Sc4Pt3Au [R-3m]; r²SCAN; DOS(E$_{F}$): 0.52 per eV per atom
rhombohedral LaScAl$_{4}$ intermetallic [R$\bar{3}$m]; r²SCAN; DOS(E$_{F}$): 0.66 per eV per atom
orthorhombic strontium iridium silicide (Sr$_{2}$IrSi$_{3}$) [Fmmm]; r²SCAN; DOS(E$_{F}$): 0.38 per eV per atom
tetragonal CrAl$_{14}$ intermetallic [P4$_{2}$/mnm]; r²SCAN; DOS(E$_{F}$): 0.41 per eV per atom